| Crystal | Symmetry | Case | lab value | Method | Remark | Result |
|---|---|---|---|---|---|---|
| Mg2HgTe3 | Cc | interstitial H | - | HSE06 hybrid DFT | - | (1+/1-) charge transition level above the VBM 1.27 eV; (1+/1-) charge transition level below the CBM 0.80 eV |
| monoclinic ZrO<sub>2</sub> | - | Ta on the Zr site (Ta<sub>Zr</sub>) | - | r2SCAN with HSE06 band edges | - | (1+/0) charge transition level above the VBM 4.30 eV; (1+/0) charge transition level below the CBM 0.90 eV |
| Na14Cd2O9 | P-3 | Cl on O's site, site 1a at 0 0 0 | - | r2SCAN with HSE06 band edges | - | (1+/0) charge transition level above the VBM 2.79 eV; (1+/0) charge transition level below the CBM 0.09 eV |
| tetragonal KNa<sub>2</sub>O(OH) | I4mm, no. 107 | K vacancy (V<sub>K</sub>) | - | DD-RSH-CAM | further charges may be stable | (0/1-) charge transition level above the VBM 2.51 eV; (0/1-) charge transition level below the CBM 3.63 eV |
| cubic InN | - | In on the N site (In<sub>N</sub>) | - | HSE06 hybrid DFT | further charges may be stable | (4+/3+) charge transition level above the VBM 0.38 eV; (4+/3+) charge transition level below the CBM 0.09 eV; (3+/2+) charge transition level above the VBM 0.42 eV; (3+/2+) charge transition level below the CBM 0.05 eV; (2+/1+) charge transition level above the VBM 0.45 eV; (2+/1+) charge transition level below the CBM 0.02 eV |
| monoclinic GaNbO<sub>4</sub> | C2/m, no. 12 | interstitial H (H<sub>i</sub>) | - | DD-RSH-CAM | - | (1+/0) charge transition level above the VBM 4.83 eV; (1+/0) charge transition level below the CBM 1.67 eV; (0/1-) charge transition level above the VBM 5.83 eV; (0/1-) charge transition level below the CBM 0.67 eV |
| monoclinic K2Ag4S3 | C2/m | substitutional Tb on the Ag site, Wyck. 4i, x/a = 0.48, y/b = 0, z/c = 0.87 | - | HSE06 hybrid DFT | further charges may be stable; 4f levels left out | (2+/1+) charge transition level above the VBM 0.79 eV; (2+/1+) charge transition level below the CBM 0.09 eV; (1+/0) charge transition level above the VBM 0.86 eV; (1+/0) charge transition level below the CBM 0.02 eV |
| diamond cubic Si | Fd-3m, no. 227 | substitutional Pt dopant next to a substitutional S dopant (Pt<sub>Si</sub>–S<sub>Si</sub>) | - | HSE06 hybrid DFT | - | (2+/1+) charge transition level above the VBM 0.28 eV; (2+/1+) charge transition level below the CBM 0.86 eV; (1+/0) charge transition level above the VBM 0.69 eV; (1+/0) charge transition level below the CBM 0.46 eV; (0/2-) charge transition level above the VBM 1.03 eV; (0/2-) charge transition level below the CBM 0.12 eV |
| cotunnite HfO<sub>2</sub> | - | Sc on the Hf site (Sc<sub>Hf</sub>) | - | r2SCAN with HSE06 band edges | - | (1+/1-) charge transition level above the VBM 0.68 eV; (1+/1-) charge transition level below the CBM 4.29 eV |
| rhombohedral ScInSe<sub>2</sub> | R3m, no. 160 | Sc interstitial (Sc<sub>i</sub>) | - | r2SCAN+rVV10 with HSE06 band edges | further charges may be stable | (1+/0) charge transition level above the VBM 0.39 eV; (1+/0) charge transition level below the CBM 0.00 eV |
| tetragonal HfTiO<sub>4</sub> | I4<sub>1</sub>/a, no. 88 | interstitial H (H<sub>i</sub>) | - | r2SCAN with HSE06 band edges | - | (1+/0) charge transition level above the VBM 3.88 eV; (1+/0) charge transition level below the CBM 1.09 eV |
| cubic Cd<sub>7</sub>ZnTe<sub>8</sub> | F-43m, no. 216 | In on the Cd site (In<sub>Cd</sub>), Wyckoff site 4a, x = 0, y = 0, z = 0 | - | HSE06 hybrid DFT | further charges may be stable | (1+/0) charge transition level above the VBM 1.59 eV; (1+/0) charge transition level below the CBM 0.01 eV |
| La3CuSiS7 | P63 | S vacancy, site 6c at 0.12 0.59 0.28 | - | r2SCAN with HSE06 band edges | further charges may be stable | (2+/0) charge transition level above the VBM 1.31 eV; (2+/0) charge transition level below the CBM 1.36 eV |
| triclinic CaMgP<sub>2</sub>O<sub>7</sub> | P-1, no. 2 | Li on the Mg site (Li<sub>Mg</sub>) | - | HSE06 hybrid DFT | further charges may be stable | (0/1-) charge transition level above the VBM 0.77 eV; (0/1-) charge transition level below the CBM 6.45 eV |
| zircon-type ZrSiO<sub>4</sub> | - | La on the Zr site next to interstitial H (La<sub>Zr</sub>–H<sub>i</sub>) | - | HSE06 hybrid DFT | - | (2+/0) charge transition level above the VBM 0.14 eV; (2+/0) charge transition level below the CBM 6.32 eV; (0/2-) charge transition level above the VBM 4.98 eV; (0/2-) charge transition level below the CBM 1.47 eV |
| hexagonal BN | - | Si on the B site (Si<sub>B</sub>) | BN (hexagonal, P63/mmc): defect level below the conduction band 1.2 eV (film, for Si, donor, measured above 700 K, temperature-dependent resistivity) | r2SCAN+rVV10 with HSE06 band edges | The perfect crystal gains by a distortion that a defect or a carrier set off in another calculation, so it is probably unstable at 0 K, and these numbers are for the undistorted form | (1+/0) charge transition level above the VBM 2.47 eV; (1+/0) charge transition level below the CBM 2.40 eV; (0/1-) charge transition level above the VBM 3.18 eV; (0/1-) charge transition level below the CBM 1.69 eV |
| hexagonal antiperovskite Ba3SbN | P63/mmc | interstitial H | - | r2SCAN+rVV10 with HSE06 band edges | - | (1+/1-) charge transition level above the VBM 1.23 eV |
| tetragonal Ca<sub>2</sub>GeSiN<sub>4</sub> | I-4, no. 82 | Si vacancy (V<sub>Si</sub>) | - | r2SCAN with HSE06 band edges | - | (4+/3+) charge transition level above the VBM 0.74 eV; (4+/3+) charge transition level below the CBM 4.27 eV; (3+/2+) charge transition level above the VBM 0.96 eV; (3+/2+) charge transition level below the CBM 4.05 eV; (2+/1+) charge transition level above the VBM 1.95 eV; (2+/1+) charge transition level below the CBM 3.06 eV |
| orthorhombic Cu<sub>2</sub>HgSiSe<sub>2</sub>S<sub>2</sub> | Fmm2, no. 42 | S vacancy (V<sub>S</sub>) | - | HSE06 hybrid DFT | - | (2+/0) charge transition level above the VBM 0.31 eV; (2+/0) charge transition level below the CBM 1.01 eV; (0/1-) charge transition level above the VBM 1.28 eV; (0/1-) charge transition level below the CBM 0.03 eV |
| cubic Sr<sub>6</sub>ZrO<sub>8</sub> | Fm-3m, no. 225 | interstitial H (H<sub>i</sub>) | - | HSE06 hybrid DFT | - | (1+/1-) charge transition level above the VBM 3.80 eV; (1+/1-) charge transition level below the CBM 1.50 eV |
| Mg3CdTe4 | P-4m2 | interstitial Te | - | r2SCAN+rVV10 with HSE06 band edges | - | (2+/1+) charge transition level above the VBM 0.21 eV; (2+/1+) charge transition level below the CBM 2.56 eV; (1+/0) charge transition level above the VBM 0.36 eV; (1+/0) charge transition level below the CBM 2.41 eV |
| alpha-quartz SiO<sub>2</sub> | - | Hf on the Si site next to Mg on the Si site (Hf<sub>Si</sub>–Mg<sub>Si</sub>) | - | PBE0 | the host may rearrange around Hf_Si–Mg_Si(0) | (0/1-) charge transition level above the VBM 3.97 eV |
| monoclinic ScAl<sub>3</sub>N<sub>4</sub> | Cm, no. 8 | Al on the N site (Al<sub>N</sub>), Wyckoff site 2a, x = 0.3, y = 0, z = 0.29 | - | r2SCAN with HSE06 band edges | - | (0/1-) charge transition level above the VBM 3.43 eV; (0/1-) charge transition level below the CBM 1.60 eV; (1-/2-) charge transition level above the VBM 4.07 eV; (1-/2-) charge transition level below the CBM 0.96 eV |
| monoclinic Ca<sub>2</sub>Ta<sub>2</sub>O<sub>7</sub> | C2/m, no. 12 | Ca interstitial (Ca<sub>i</sub>) | - | r2SCAN with HSE06 band edges | further charges may be stable | (2+/1+) charge transition level above the VBM 4.76 eV; (2+/1+) charge transition level below the CBM 1.49 eV; (1+/0) charge transition level above the VBM 5.03 eV; (1+/0) charge transition level below the CBM 1.22 eV |
| tetragonal Y<sub>2</sub>Hf<sub>2</sub>O<sub>5</sub>Se<sub>2</sub> | I4/mmm, no. 139 | Nb on the Hf site (Nb<sub>Hf</sub>) | - | r2SCAN with HSE06 band edges | further charges may be stable | (0/1-) charge transition level above the VBM 2.47 eV |
| α-Bi<sub>2</sub>O<sub>3</sub> | - | O vacancy (V<sub>O</sub>), Wyckoff 4e, x = 0.28, y = 0.2, z = 0.21 | - | HSE06 hybrid DFT | further charges may be stable | (2+/0) charge transition level above the VBM 2.17 eV; (2+/0) charge transition level below the CBM 1.20 eV; (0/2-) charge transition level above the VBM 2.74 eV; (0/2-) charge transition level below the CBM 0.63 eV |
| SrIn2O4 | Pnma | In vacancy, site 4c at 0.07 0.25 0.39 | - | HSE06 hybrid DFT | - | (1+/2-) charge transition level above the VBM 1.29 eV; (1+/2-) charge transition level below the CBM 2.19 eV; (2-/3-) charge transition level above the VBM 1.87 eV; (2-/3-) charge transition level below the CBM 1.61 eV |
| amorphous Al2O3 | - | Rh on Al's site, mean over sites | - | r2SCAN meta-GGA | the same calculation in HSE06 failed its lab check; a learned potential made the glass | (1+/0) charge transition level above the VBM 0.71 eV; (0/1-) charge transition level above the VBM 2.38 eV; (1-/2-) charge transition level above the VBM 3.80 eV |
| rock-salt SrTe | Fm-3m | interstitial Te | - | DD-RSH-CAM | - | (2+/1+) charge transition level above the VBM 0.23 eV; (2+/1+) charge transition level below the CBM 2.68 eV; (1+/0) charge transition level above the VBM 0.50 eV; (1+/0) charge transition level below the CBM 2.41 eV |
| Bi3GaS6 | Cmc21 | interstitial H | - | DD-RSH-CAM | - | (1+/1-) charge transition level above the VBM 1.75 eV; (1+/1-) charge transition level below the CBM 0.37 eV |
| tetragonal TmOI | P4/nmm, no. 129 | Tm interstitial (Tm<sub>i</sub>) | - | DD-RSH-CAM | 4f levels left out | (3+/2+) charge transition level above the VBM 1.97 eV; (3+/2+) charge transition level below the CBM 3.01 eV; (2+/1+) charge transition level above the VBM 3.39 eV; (2+/1+) charge transition level below the CBM 1.59 eV; (1+/0) charge transition level above the VBM 3.86 eV; (1+/0) charge transition level below the CBM 1.12 eV |
| monoclinic Ag<sub>2</sub>HgGeS<sub>4</sub> | Pc, no. 7 | F on the S site (F<sub>S</sub>), Wyckoff site 2a, x = 0.37, y = 0.33, z = 0.27 | - | HSE06 hybrid DFT | - | (1+/0) charge transition level above the VBM 1.52 eV; (1+/0) charge transition level below the CBM 0.01 eV |